Formula  Space group  Case  Theory  Remark  Result
BiZnCs  P-6m2  -  RPBE  relaxed again to a volume 14% larger than its try's  adsorption energy of CO by RPBE -0.10 eV; adsorption energy of COOH by RPBE -0.19 eV; adsorption energy of CO less that of COOH by RPBE 0.09 eV
TaRhGe  Pnma  (210) surface  RPBE  -  adsorption energy of CO by RPBE -1.398 eV